La2W2C3 (space group C2/m) by r2SCAN meta-GGA → enthalpy of formation -0.24 eV per atom
EuPtCd (space group Pnma) by r2SCAN meta-GGA → stiffness matrix element C11 109 GPa, stiffness matrix element C12 59.8 GPa, stiffness matrix element C13 49.5 GPa, stiffness matrix element C22 99.3 GPa, stiffness matrix element C23 70.8 GPa, stiffness matrix element C33 122 GPa
Pu2NiSb4 (space group P-4m2) by r2SCAN+rVV10 → magnitude of ms(Pu) with SOC 4.60 Bohr magnetons
Mg2NiZn2 (space group C2/c) by r2SCAN meta-GGA → stiffness matrix element C46 7.2 GPa
largely disordered Mo3Ca/a-ZrO2 stack, interfacial oxygen 7 nm⁻² by r2SCAN with HSE06 band edges (remark: a learned potential made the glass; doubtful) → EF − Ev at the interface 4.197 eV
TiNbRu3Ga (space group Amm2), uniaxial [001] strain of +3%, laterally clamped by GGA-PBEsol → minimum optical phonon frequency ω_min at the Γ point (imaginary modes negative) 115.5 1/cm
Co3AlSi5 (space group C2/c) by r2SCAN meta-GGA → incompressibility 181 GPa
Sc2YAlO6 (space group R-3) by HSE06+BSE → binding energy of the lowest zero-momentum exciton 0.907 eV, excitation energy of the lowest-lying bright excitonic state 5.441 eV, n(589 nm) with excitonic effects 2.082
Ag8SF6 (space group R-3), free carriers (electrons) by HSE06 + SOC → Seebeck coefficient at 600 K and a carrier concentration of 1e+18 cm⁻³ -466 uV/K, Seebeck coefficient at 600 K and a carrier concentration of 1e+19 cm⁻³ -272 uV/K, Seebeck coefficient at 600 K and a carrier concentration of 1e+20 cm⁻³ -106 uV/K
Y2Ti2Ge2C (space group I4/mmm) by r2SCAN meta-GGA → zz component of the Y electric-field-gradient tensor in its principal axis system -6.03 ×10²¹ V/m², electric field gradient asymmetry η at the yttrium nucleus 0.00, zz component of the Ti electric-field-gradient tensor in its principal axis system -12.0 ×10²¹ V/m², electric field gradient asymmetry η at the titanium nucleus 0.02, Ti quadrupolar coupling constant CQ (absolute value) 71.5 MHz, Ti NQR frequency ν_NQR (highest line) 15.3 MHz
Ti2WMoC3 (space group Cm) by r2SCAN meta-GGA → V/N 11.3 Å^3/atom
Ca2FeO4 (space group I4_1/acd) by r2SCAN+U → minimum Fe–O interatomic distance 1.88 Å, minimum Ca–O interatomic distance 2.27 Å
charge-disproportionated calcium ferrate(IV) by r2SCAN+U → incompressibility 172 GPa
Ba2Cu12Zn5 (space group R-3m) by r2SCAN meta-GGA → bare intraband plasma frequency ħω_p 4.38 eV, minimum Drude plasma frequency over polarization directions 4.14 eV, lowest bulk plasmon energy 10.85 eV, Q_LSP (−ε′/ε″) at 633 nm 1.3, solar absorptance at zero transmittance 26 %, luminous transmittance of a 10 nm thick film 35 %
Mg2NiTa2O8 (110) (space group C2/c), O-terminated, with O beneath, from the bulk band edges by HSE06 hybrid DFT → VBM depth below vacuum 7.80 eV
V3In (space group P4/mmm) by rev-vdW-DF2 → DOS within ~0.2 eV of EF 0.697 states/eV per atom, average electron speed at the Fermi level 2.606 10⁵ m/s, Voigt–Reuss–Hill shear modulus 68.68 GPa, VRH Young's modulus 177.6 GPa, elastic stiffness c11 244.3 GPa, elastic stiffness c12 92.47 GPa
P21/c Co2Al9(001) on P42/mnm TiO2(110) by r2SCAN+rVV10 → smallest cross-interface atomic separation 1.90 Å, interface dipole potential step ΔV -0.667 eV
P-4m2 Ga2AsP(100) [zincblende (110)] on F-43m SiGe(110) by r2SCAN+rVV10 with HSE06 band edges (remark: not checked against measurements) → valence-band edge of the film above that of the substrate -0.47 eV, conduction-band edge of the film above that of the substrate 0.28 eV
ordered Cs0.5Na0.5MgSb0.75As0.25 (space group I4mm) by HSE06 hybrid DFT → density 3.529 g/cm3, average nearest-neighbor distance 3.064 Å, lattice parameter along the a axis 6.622 Å, unit-cell edge length c 18.23 Å, mean Na-site bond distance (CN = 8) 3.357 Å
PdP3O9 (space group P-1) by r2SCAN meta-GGA → average vibrational frequency of the palladium atoms 217 1/cm, average vibrational frequency of the phosphorus atoms 626 1/cm, average vibrational frequency of the oxygen atoms 533 1/cm
TlLaGeSe4 (space group Pbca), Pr on La's site, in the growth that favours it most by r2SCAN+rVV10 with HSE06 band edges (remark: Its formation energy is below zero at every Fermi level, so either the crystal takes up this defect in bulk, or a competing phase that would limit it isn't listed) → formation energy at the VBM for charge state 0 -0.16 eV
zinc-blende HgSe (space group F-43m), Re substituting for Hg, 1 in 16 by r2SCAN+rVV10 (remark: doubtful) → ΔE_sub 2.61 eV
Al6C3N2 (space group R-3m), Cu substituting for Al (next to 3 C), 4.17% Cu by r2SCAN+D3(BJ)-ATM (remark: doubtful: the moment doesn't fit the electron count, so bands are partly filled on this k-mesh) → M_tot per cell 0.875 Bohr magnetons, largest on-site spin moment 0.195 Bohr magnetons
HfTiMoRh (space group F-43m) by r2SCAN meta-GGA → enthalpy of formation -0.51 eV per atom
K2NaEuCl6 (space group R-3m) by r2SCAN+rVV10 → ab-plane hole mass 3.7 m_e, m*h,∥c 6.5 m_e
AgCu5 (space group P-62m) by BLYP → incompressibility 123 GPa
Ti2NbSe6 (space group R-3) by HSE06+D3(BJ) → computed energy band gap 0.00 eV
ordered Cd0.125Zn0.875Te (space group P3m1), neutral vacant Te site (VTe) (site 4 of 8), 48-atom host supercell, chemical potentials taken from the elemental phases by GGA-PBEsol → E_form 1.81 eV
ZnIn4P4S (space group R3m) by HSE06 hybrid DFT → computed energy band gap 1.36 eV
SrCdHf2O6 (space group R-3) by r2SCAN meta-GGA → elastic shear modulus 50 GPa, E 133 GPa
Zr2FePdBi2 (space group I-42d), at 300 kelvin by r2SCAN meta-GGA → phonon thermal conductivity 6.5 W/m-K, kL (no isotope scattering) 6.5 W/m-K, lattice thermal conductivity at a grain size of 100 nm 3.8 W/m-K, thermal diffusivity due to phonons 3.5 mm²/s, ρc_v 1.86 MJ/(m³ K), heat-capacity-weighted anharmonic phonon linewidth as a percentage of frequency 0.71
CsAgCdTe2 (space group I-4m2) by BLYP (remark: doubtful) → ε∞ (isotropic average) 7.000, long-wavelength index of refraction (isotropic average) 2.646